Computed values

LuPd2Ge2 (space group I4/mmm, no. 139) | GGA-PBEsol | total magnetic moment per formula unit 0.00 μB
GdNbO4 (space group P2/c, no. 13) | r²SCAN (remark: other calculations of this phase find no net moment) | total magnetic moment per formula unit 7.00 μB
CrCu5 (space group Cmmm) | GGA-PBEsol (remark: not the ground state) | total magnetic moment per formula unit 3.64 μB
Ag3PS4 (space group C2) | r2SCAN+rVV10 | total magnetic moment per formula unit 0.00 μB
Tl2HfF6 (space group C2/c, no. 15) | r2SCAN+rVV10 | total magnetic moment per formula unit 0.00 μB
Au3TaS4 (space group P-43m, no. 215) | r²SCAN | total magnetic moment per formula unit 0.00 μB
Rb2Se2 (space group P-62m, no. 189) | HSEsol | total magnetic moment per formula unit 0.00 μB
Ba2CrO2(CO3) (space group P-421m) | r2SCAN+U+rVV10 | total magnetic moment per formula unit 0.00 μB
KNpPuCl6 (space group P-31c, no. 163) | r2SCAN+rVV10 | total magnetic moment per formula unit 10.00 μB
AgAuSe (space group C2/m, no. 12) | r²SCAN | total magnetic moment per formula unit 0.00 μB
TlCrTe2 (space group P4/mmm, no. 123) | DFT-LDA (remark: another spin order may be lower) | total magnetic moment per formula unit 4.15 μB
Fe2CoPd (space group P4/mmm) | RPBE (remark: another spin order may be lower) | total magnetic moment per formula unit 7.85 μB